Formula	Space group	Method	Result
Ta₂Se₃	C2/m	r2SCAN	stiffness matrix element C46 -33.8 GPa
Pd3Pt5	R-3m	r2SCAN	stiffness matrix element C11 342 GPa; stiffness matrix element C12 187 GPa; stiffness matrix element C13 178 GPa; stiffness matrix element C33 348 GPa; stiffness matrix element C44 53.5 GPa; stiffness matrix element C14 18.6 GPa
La₂BiSe	R-3m	r2SCAN+rVV10	stiffness matrix element C11 107 GPa; stiffness matrix element C12 32.6 GPa; stiffness matrix element C13 49.9 GPa; stiffness matrix element C33 87.0 GPa; stiffness matrix element C44 53.5 GPa; stiffness matrix element C14 22.3 GPa
Ti₂Fe₂Co₂InGa	P-4m2	r2SCAN	stiffness matrix element C11 267 GPa; stiffness matrix element C12 49.6 GPa; stiffness matrix element C13 96.9 GPa; stiffness matrix element C33 236 GPa; stiffness matrix element C44 106 GPa; stiffness matrix element C66 52.6 GPa